{"formula": "rutile O₂Sn", "sg": "P4₂/mnm", "case": "Nb_Sn", "xc": "r2SCAN with HSE06 band edges", "remark": "further charges may be stable", "transition level ε(0/+) measured from the VBM [eV]": 2.58, "transition level ε(0/+) measured down from the CBM [eV]": 0.26}
{"formula": "monoclinic O₂Zr", "sg": "P2₁/c", "case": "Ta_Zr–Hf_Zr complex", "xc": "PBE0", "transition level ε(0/+) measured from the VBM [eV]": 4.97}
{"formula": "beta-N₄Si₃", "case": "Zr_Si", "xc": "r2SCAN", "transition level ε(−/0) measured from the VBM [eV]": 3.85}
{"formula": "Sc4SeS5", "sg": "C2/m", "case": "Sc vacancy, site 4i at 0.49 0 0.73", "xc": "r2SCAN with HSE06 band edges", "remark": "further charges may be stable", "transition level ε(2−/+) measured from the VBM [eV]": 0.68, "transition level ε(2−/+) measured down from the CBM [eV]": 0.31, "transition level ε(3−/2−) measured from the VBM [eV]": 0.81, "transition level ε(3−/2−) measured down from the CBM [eV]": 0.19}
{"formula": "CaGa2Se4", "sg": "I422", "case": "Li on Ca's site", "xc": "r2SCAN+rVV10 with HSE06 band edges", "remark": "further charges may be stable", "transition level ε(−/0) measured from the VBM [eV]": 0.35, "transition level ε(−/0) measured down from the CBM [eV]": 2.28}
{"formula": "monoclinic Cu₂S₃Si", "case": "P_Si", "xc": "DD-RSH-CAM", "transition level ε(0/+) measured from the VBM [eV]": 1.01, "transition level ε(0/+) measured down from the CBM [eV]": 1.94, "transition level ε(−/0) measured from the VBM [eV]": 1.34, "transition level ε(−/0) measured down from the CBM [eV]": 1.61}
{"formula": "dolomite-type B₂MgO₆Sn", "case": "Al_Sn", "xc": "HSE06", "remark": "further charges may be stable", "transition level ε(−/0) measured from the VBM [eV]": 1.00, "transition level ε(−/0) measured down from the CBM [eV]": 4.84}
{"formula": "BCl₂KO₃Zn₂", "sg": "R32", "case": "V_B", "xc": "r2SCAN with HSE06 band edges", "transition level ε(2−/−) measured from the VBM [eV]": 2.93, "transition level ε(2−/−) measured down from the CBM [eV]": 2.66, "transition level ε(3−/2−) measured from the VBM [eV]": 4.74, "transition level ε(3−/2−) measured down from the CBM [eV]": 0.84}
{"formula": "1T-S₂Zr", "sg": "P3̄m1", "case": "Al_Zr", "xc": "r2SCAN+rVV10 with HSE06 band edges", "remark": "further charges may be stable", "transition level ε(−/+) measured from the VBM [eV]": 0.23, "transition level ε(−/+) measured down from the CBM [eV]": 1.45}
{"formula": "O₅Te₂", "sg": "P2₁", "case": "F_O, 2a position with (x, y, z) = (0.12, 0.35, 0.49)", "xc": "r2SCAN with HSE06 band edges", "transition level ε(−/+) measured from the VBM [eV]": 2.60, "transition level ε(−/+) measured down from the CBM [eV]": 0.56}
{"formula": "Cl₂Hg₃Se₂", "sg": "I2₁3", "case": "V_Cl", "xc": "DD-RSH-CAM", "transition level ε(−/+) measured from the VBM [eV]": 2.78, "transition level ε(−/+) measured down from the CBM [eV]": 0.76}
{"formula": "AsBi₂Ca₆P", "sg": "P2₁/c", "case": "Bi_As", "xc": "DD-RSH-CAM", "remark": "further charges may be stable", "transition level ε(0/2+) measured from the VBM [eV]": 0.12, "transition level ε(0/2+) measured down from the CBM [eV]": 1.37}
{"formula": "BaSnF6", "sg": "R-3", "case": "F vacancy", "xc": "r2SCAN with HSE06 band edges", "transition level ε(0/+) measured from the VBM [eV]": 5.30, "transition level ε(0/+) measured down from the CBM [eV]": 2.55, "transition level ε(−/0) measured from the VBM [eV]": 5.71, "transition level ε(−/0) measured down from the CBM [eV]": 2.14}
{"formula": "scandium aluminum nitride ScAl₇N₈", "sg": "Cm", "case": "V_N, 2a position with (x, y, z) = (0.76, 0, 0.65)", "xc": "r2SCAN with HSE06 band edges", "remark": "further charges may be stable", "transition level ε(2+/3+) measured from the VBM [eV]": 0.84, "transition level ε(2+/3+) measured down from the CBM [eV]": 4.51, "transition level ε(+/2+) measured from the VBM [eV]": 1.49, "transition level ε(+/2+) measured down from the CBM [eV]": 3.86, "transition level ε(0/+) measured from the VBM [eV]": 3.65, "transition level ε(0/+) measured down from the CBM [eV]": 1.70}
{"formula": "calcium gallium arsenide CaGa₂As₂", "sg": "R3̄m", "case": "N_As", "xc": "r2SCAN with HSE06 band edges", "remark": "further charges may be stable", "transition level ε(2−/0) measured from the VBM [eV]": 0.21, "transition level ε(2−/0) measured down from the CBM [eV]": 0.18}
{"formula": "silver copper oxide AgCu₃O₂", "sg": "R3̄m", "case": "Mg_Cu", "xc": "r2SCAN with HSE06 band edges", "remark": "further charges may be stable", "transition level ε(0/+) measured from the VBM [eV]": 1.81, "transition level ε(0/+) measured down from the CBM [eV]": 0.14}
{"formula": "barium zirconium titanium oxide Ba₂ZrTiO₆", "sg": "Fm3̄m", "case": "Al_Zr", "xc": "HSE06", "transition level ε(−/+) measured from the VBM [eV]": 1.16, "transition level ε(−/+) measured down from the CBM [eV]": 2.70}
{"formula": "dysprosium(III) oxide (Dy2O3)", "sg": "Ia-3", "case": "boron at the dysprosium position, site at 0 0 0, multiplicity 8, Wyckoff letter a", "xc": "r2SCAN with HSE06 band edges", "remark": "4f levels left out", "transition level ε(0/+) measured from the VBM [eV]": 1.33, "transition level ε(0/+) measured down from the CBM [eV]": 4.16, "transition level ε(−/0) measured from the VBM [eV]": 5.04, "transition level ε(−/0) measured down from the CBM [eV]": 0.45}
{"formula": "monoclinic HfO₂", "sg": "P2₁/c", "case": "Sn_Hf–S_O complex", "xc": "PBE0", "remark": "the host may rearrange around S_O–Sn_Hf(+6); S_O–Sn_Hf(+6) may not be converged; a level of S_O–Sn_Hf may be missing", "transition level ε(4+/6+) measured from the VBM [eV]": 1.30}
{"formula": "spurrite CCa₅O₁₁Si₂", "case": "Siᵢ", "xc": "HSE06", "remark": "further charges may be stable", "transition level ε(2+/4+) measured from the VBM [eV]": 2.16, "transition level ε(2+/4+) measured down from the CBM [eV]": 4.23, "transition level ε(0/2+) measured from the VBM [eV]": 3.80, "transition level ε(0/2+) measured down from the CBM [eV]": 2.59}
{"formula": "RbTmO2", "sg": "R-3m", "case": "O vacancy", "xc": "r2SCAN with HSE06 band edges", "remark": "further charges may be stable; 4f levels left out", "transition level ε(+/2+) measured from the VBM [eV]": 2.65, "transition level ε(+/2+) measured down from the CBM [eV]": 2.51, "transition level ε(0/+) measured from the VBM [eV]": 4.21, "transition level ε(0/+) measured down from the CBM [eV]": 0.94}
{"formula": "bixbyite In2O3", "sg": "Ia-3", "case": "Ca on In's site", "xc": "PBE0", "remark": "the host may rearrange around Ca_In(+1)", "transition level ε(0/+) measured from the VBM [eV]": 0.72}
{"formula": "fibrous red P", "sg": "P-1", "case": "S on P's site, site 2i at 0.29 0.37 0.33", "xc": "HSE06", "transition level ε(0/+) measured from the VBM [eV]": 0.85, "transition level ε(0/+) measured down from the CBM [eV]": 1.49, "transition level ε(−/0) measured from the VBM [eV]": 1.75, "transition level ε(−/0) measured down from the CBM [eV]": 0.60}
{"formula": "gallium nitride GaN", "case": "Be_Ga–As_N complex", "xc": "HSE06", "remark": "As_N–Be_Ga can rearrange into a lower defect", "transition level ε(+/2+) measured from the VBM [eV]": 0.30, "transition level ε(+/2+) measured down from the CBM [eV]": 2.90, "transition level ε(0/+) measured from the VBM [eV]": 0.75, "transition level ε(0/+) measured down from the CBM [eV]": 2.45, "transition level ε(−/0) measured from the VBM [eV]": 1.39, "transition level ε(−/0) measured down from the CBM [eV]": 1.81}
{"formula": "zircon-type HfO₄Si", "case": "V_O–La_Hf complex", "xc": "PBE0", "transition level ε(+/2+) measured from the VBM [eV]": 0.52, "transition level ε(−/+) measured from the VBM [eV]": 4.08, "transition level ε(2−/−) measured from the VBM [eV]": 7.01, "transition level ε(3−/2−) measured from the VBM [eV]": 7.63}
{"formula": "Sr2BiV3O11", "sg": "P-1", "case": "Sn on Bi's site", "xc": "HSE06", "transition level ε(0/+) measured from the VBM [eV]": 2.96, "transition level ε(0/+) measured down from the CBM [eV]": 1.08}
{"formula": "I₆Li₂O₁₈Pt", "sg": "P3", "case": "Li_Pt", "xc": "HSE06", "remark": "further charges may be stable", "transition level ε(3−/−) measured from the VBM [eV]": 1.25, "transition level ε(3−/−) measured down from the CBM [eV]": 2.29}
{"formula": "B1 SrTe", "case": "Teᵢ", "xc": "HSE06", "transition level ε(+/2+) measured from the VBM [eV]": 0.03, "transition level ε(+/2+) measured down from the CBM [eV]": 2.42, "transition level ε(0/+) measured from the VBM [eV]": 0.24, "transition level ε(0/+) measured down from the CBM [eV]": 2.20}
{"formula": "Ge4Se9", "sg": "Pca21", "case": "As on Se's site, site 4a at 0.15 0.3 0.09", "xc": "HSE06", "transition level ε(0/+) measured from the VBM [eV]": 0.87, "transition level ε(0/+) measured down from the CBM [eV]": 1.48, "transition level ε(−/0) measured from the VBM [eV]": 1.49, "transition level ε(−/0) measured down from the CBM [eV]": 0.87}
{"formula": "calcium tantalum oxide Ca₂Ta₂O₇", "sg": "C2/m", "case": "Nd_Ca", "xc": "HSE06", "remark": "further charges may be stable; 4f levels left out", "transition level ε(−/+) measured from the VBM [eV]": 5.58, "transition level ε(−/+) measured down from the CBM [eV]": 0.67}
{"formula": "ScInS3", "sg": "Cmc21", "case": "Sc vacancy", "xc": "r2SCAN+rVV10 with HSE06 band edges", "remark": "further charges may be stable", "transition level ε(3−/2−) measured from the VBM [eV]": 1.27, "transition level ε(3−/2−) measured down from the CBM [eV]": 1.40}
{"formula": "ZnInGaO4", "sg": "R3m", "case": "Ir on In's site", "xc": "HSE06", "transition level ε(+/2+) measured from the VBM [eV]": 0.70, "transition level ε(+/2+) measured down from the CBM [eV]": 2.33, "transition level ε(0/+) measured from the VBM [eV]": 1.79, "transition level ε(0/+) measured down from the CBM [eV]": 1.24}